DFT-PBEsol gives SrZrRu6Si4 (space group P6/mmm, no. 191) a unit cell volume (Z = 1) of 189.2 Å³.
DFT-r2SCAN predicts that Hf3Ni7 (space group P-1, no. 2) has a unit cell volume (20 atoms) of 264.6 Å³.
DFT-r2SCAN predicts that Na6WSiS8 (space group I-4, no. 82) has a unit cell volume of 1437 Å³ and a number of formula units Z of 4.
revPBE predicts that PtPd (space group Pm-3m, no. 221) has a unit cell volume of 31.60 Å³ and a number of atoms in the cell of 2.
DFT-PBEsol gives InAl2N3 (space group Cm, no. 8) a unit cell volume (24 atoms) of 288.0 Å³.
PET-OMat-S (machine-learned potential) gives IrCu (space group Pm-3m, no. 221) a unit cell volume (2 atoms) of 26.34 Å³.
rev-vdW-DF2 gives ZrS2I2 (space group P-1) a unit cell volume of 303.9 Å³ and a number of formula units Z of 2.
DFT-r2SCAN predicts that LaSc2Ga2 (space group I4/mmm, no. 139) has a unit cell volume of 242.1 Å³, a number of formula units Z of 2 and a volume per atom of 24.21 Å³.